DFT results

crystal & symmetry & system & method & remark & S (300 K, doping 1e+18 cm⁻³) [uV/K] & S (300 K, doping 1e+19 cm⁻³) [uV/K] & S (300 K, doping 1e+20 cm⁻³) [uV/K] & S (300 K, doping 1e+21 cm⁻³) [uV/K] \\
\hline
Ta$_{2}$Rh$_{2}$GaSb & I$\bar{4}$2d & negative charge carriers (e⁻) & r²SCAN+SOC & The undoped crystal's own electrons and holes change the coefficient by 10 μV/K or more up to 10¹⁸ per cm³ at 900 K, and the second set's often at heavier doping and lower temperature too. Those values hang on the gap, and on giving electrons and holes the same relaxation time. HSE06 gives these bands a gap of 1.27 eV & -428 & -245 & -103 & -22 \\
TiSnO$_{4}$ & I4$_{1}$md & p-type conduction & r²SCAN+SOC & - & 567 & 370 & 182 & 53 \\